Cu2ZnSiTeS3 (Cm) | r2SCAN+rVV10 | total spin moment per formula unit: 0.00 μB
GaV3O9 (Cc) | r2SCAN+U+rVV10 | net magnetic moment: 0.00 μB per formula unit
Ni3Si (Pm-3m) | r2SCAN meta-GGA | net magnetic moment: 0.00 μB/formula unit
TlMn3I8 (R-3m) | r2SCAN+U+rVV10 | total spin moment per formula unit: 14.68 μB
CoPt (Pm-3m) | DFT (PBE) (remark: another spin order may be lower) | net magnetic moment: 2.33 μB per formula unit
cobalt(III) oxide (Cm) | r2SCAN+U+rVV10 | total spin moment: 0.00 μB per formula unit
Zn5Ga4Al (P4/mmm) | r2SCAN meta-GGA | net moment: 0.00 μB per formula unit
NiZnTi2O6 (R3) | PBE+U (remark: another spin order may be lower) | net magnetic moment per formula unit: 2.0 μB
Rb3MgScHfO6 (P-6c2) | r2SCAN+rVV10 | net moment: 0.00 μB/formula unit
Ba2FeVO6 (Pmm2) | r2SCAN meta-GGA (remark: another spin order may be lower) | magnetic moment per formula unit: 4.58 μB
Ba2TiIrO6 (Fm-3m) | r2SCAN meta-GGA | total spin moment: 1.0 μB per formula unit
CdSn2As2 (R3m) | r2SCAN+rVV10 | total magnetic moment: 0.00 μB/formula unit
K3AlO3 (C2/m) | r2SCAN meta-GGA | net magnetic moment: 0.00 μB per formula unit
CaFe2O4-type BaLa2O4 | r2SCAN+rVV10 | net magnetic moment: 0.00 μB/formula unit
magnesium hafnate (R-3) | DFT (PBE) | net moment per formula unit: 0.00 μB
TiPd3 (P6_3/mmc) | DFT (PBEsol) | net moment: 0.00 μB/formula unit
EuCoO3 (Pm-3m) | DFT (PBE) | total spin moment: 4.49 μB per formula unit
nickel sulfate (Cmcm) | r2SCAN+rVV10 | net magnetic moment per formula unit: 0.00 μB
Mn3NbZn8 (P3m1) | r2SCAN meta-GGA (remark: another spin order may be lower) | magnetic moment: 9.45 μB per formula unit
α-zinc metaphosphate (C2/c) | r2SCAN+rVV10 | magnetic moment: 0.00 μB per formula unit
FeCoNi (P3m1) | RPBE (remark: another spin order may be lower) | total magnetic moment: 4.89 μB per formula unit
GdPtZn2Ga2 (Cmcm) | r2SCAN+rVV10 | total spin moment per formula unit: 0.00 μB
CsBeSbF6 (P2_1) | r2SCAN meta-GGA | total magnetic moment per formula unit: 0.00 μB
La2IrSi (I4_1md) | r2SCAN meta-GGA | net moment: 0.00 μB/formula unit